First-principles data

orthorhombic NbTiZn4 in Pmmm was studied in r2SCAN meta-GGA, where its volume equals 15 Å^3/atom.
Within r2SCAN with spin–orbit coupling, orthorhombic AsLaS in Pnma (remark: The undoped crystal's own electrons and holes change the coefficient by 10 μV/K or more up to 10¹⁸ per cm³ at 300 K, up to 10¹⁹ at 600 K and up to 10²⁰ at 900 K, and the second set's often at heavier doping and lower temperature too. Those values, of which some even have their sign reversed, hang on the gap, and on giving electrons and holes the same relaxation time. r2SCAN usually makes a gap too narrow. HSE06 gives these bands a gap of 0.10 eV) is found to have a Seebeck coefficient at zero doping and T = 300 K of -25 uV/K, a Seebeck coefficient at zero doping and T = 600 K of -38 uV/K and a Seebeck coefficient at zero doping and T = 900 K of -54 uV/K.